Formula, Symmetry, Case, Theory, Remark, Result
argyrodite Li6O(PO4)Br, -, -, DFT (r2SCAN), signs depend on the cell's orientation, Pockels coefficient (r41) 1.62 pm/V
YMnTeO6, C2/c, -, r²SCAN+U, -, rms displacement along one axis at 0 K (Y) 0.037 Å; rms displacement along one axis at 0 K (Mn) 0.038 Å; rms displacement along one axis at 0 K (Te) 0.028 Å; rms displacement along one axis at 0 K (O) 0.055 Å
Hg2P3Cl, "C2/c, #15", -, HSE06+SOC, -, undoped Seebeck coefficient (900 K) -295 μV/K
Sr2Au3Sb, Fmmm, -, DFT (r2SCAN), -, unscreened plasma energy of free electrons 3.21 eV; least unscreened plasma energy over polarisations 0.90 eV; lowest plasmon 9.10 eV; plasmonic quality −ε1/ε2 at 633 nm 0.19; sunlight absorbed by an opaque piece 50 %; daylight through a 10 nm film 38 %
LaZrPd4Al2, "P-6m2, #187", -, DFT (r2SCAN), -, plasma frequency 4.07 eV; rms Fermi velocity 4.08 ×10⁵ m/s; resistivity times mean free path 13.7 ×10⁻¹⁶ Ω m²; lowest plasma frequency 2.44 eV; highest plasma frequency 4.68 eV; resistivity times mean free path along best axis 10.7 ×10⁻¹⁶ Ω m²
Y2Ag5F12, "C2/m, #12", -, DFT (r2SCAN), -, formation energy -2.47 eV per atom
RuC4O4F6, "P-1, #2", -, r²SCAN+rVV10, -, isochoric specific heat at 298 K 0.680 J/(g K)
Ba2YAlS5, "Cmc2_1, #36", -, DFT (r2SCAN), -, refractive indices for light polarised (along a) 2.247; refractive indices for light polarised (along b) 2.190; refractive indices for light polarised (along c) 2.170
ZrMo3S8, "Imm2, #44", -1% biaxial strain in the (010) plane, DFT (LDA), "doubtful: the average over energy may be far from the value at the Fermi level itself, and can even change the other way", density of states within about 0.4 eV of the Fermi level 0.305 states/eV per atom
CaY12Ni6, Im-3, -, DFT (r2SCAN), -, magnon bandwidth 28 meV
PrGa5, "Immm, #71", no spin, DFT (r2SCAN), -, volume 20.1 Å³ per atom
Cs3KCd2Sn2, Pm, -, hybrid DFT (HSE06), -, theoretical band gap 0.66 eV